Simulation summary

formula  space group  case  experiment  functional  remark  result
VW₂N₃  Cm  at the lattice parameters of TaW₂N₃  -  PBEsol+DMFT  -  γel 11.262 mJ/(mol K²)
Cu2CdGeTe4  I-42m  -  -  r2SCAN+rVV10  -  CV at 50 K 88.0 J/(mol K); CV at 100 K 150.4 J/(mol K); CV at 200 K 184.8 J/(mol K); CV at 298 K 192.8 J/(mol K); CV at 600 K 197.6 J/(mol K); CV at 1000 K 199.2 J/(mol K)
ordered Hf₁.₅Ti₀.₅CN  P6̄m2  -  -  PBEsol+DMFT  -  γel 3.152 mJ/(mol K²)
non-crystalline lanthanum niobium hafnium bismuth oxide (La₀.₅Nb₀.₁₉Hf₀.₁₇Bi₀.₁₄O₁.₇₇₅)  -  -  -  r2SCAN+rVV10  a learned potential made the glass  vibrational contribution to the entropy at 300 K 2.92 k_B per atom; phonon zero-point energy 57.4 meV atom⁻¹
TiMo₂Pt  P4₂/mmc  -  -  PBEsol+DMFT  -  γel 14.492 mJ/(mol K²)
amorphous Co55B30W15  -  -  -  r2SCAN meta-GGA  a learned potential made the glass  vibrational contribution to the entropy at 300 K 2.86 k_B per atom; phonon zero-point energy 54.2 meV atom⁻¹
AlB2-type chromium diboride (CrB2)  -  under +2.25% shear between [11̄00] and [112̄0]  unstrained CrB2 (P6/mmm): Sommerfeld coefficient 13.59 mJ/(mol K²)  PBEsol+DMFT  -  γel 18.243 mJ/(mol K²)
La₂ZnNiO₆  R3̄  -  -  r2SCAN, harmonic  -  lattice vibrational entropy (r2SCAN, T = 298 K) 217 J/(mol K); ω_max(Γ) (r2SCAN, no LO-TO splitting) 659 cm^-1; r²SCAN minimum phonon frequency (negative if imaginary, otherwise set to 0) 0 cm^-1; softest optical mode frequency at the Γ point (r2SCAN, negative for an unstable mode) 68 cm^-1; average phonon frequency (r2SCAN) 317 cm^-1; zero-point energy (ZPE) calculated with r2SCAN 58.9 meV atom⁻¹
Y₄PS₂  C2/m  -  -  r2SCAN meta-GGA  -  E above hull 105 meV atom⁻¹; E_coh 5.46 eV per atom; electronic density of states at the Fermi level N(EF) 0.44 per eV per atom; γ_band 7.21 mJ/(mol K²); density ρ 4.42 g/cm^3
K₂EuF₆  Immm  -  -  r2SCAN meta-GGA  -  phonon contribution to the entropy (T = 50 K) 21.6 J/(mol K); phonon contribution to the entropy (T = 100 K) 77.4 J/(mol K); phonon contribution to the entropy (T = 200 K) 182.7 J/(mol K); phonon contribution to the entropy (T = 298 K) 260.1 J/(mol K); phonon contribution to the entropy (T = 600 K) 408.6 J/(mol K); phonon contribution to the entropy (T = 1000 K) 522.0 J/(mol K)
Ti₄ZnAlC₂  P6̄m2  -  -  r2SCAN meta-GGA  -  E above hull 33 meV atom⁻¹; E_coh 5.58 eV per atom; electronic density of states at the Fermi level N(EF) 0.50 per eV per atom; γ_band 9.36 mJ/(mol K²); density ρ 4.64 g/cm^3
Ca₂YbReO₆  P2₁/c  -  -  r2SCAN meta-GGA  -  E above hull 11 meV atom⁻¹; E_coh 5.91 eV per atom; electronic density of states at the Fermi level N(EF) 0.25 per eV per atom; γ_band 5.8 mJ/(mol K²); density ρ 7.01 g/cm^3; spin-orbit-corrected formation energy per atom -2.838 eV per atom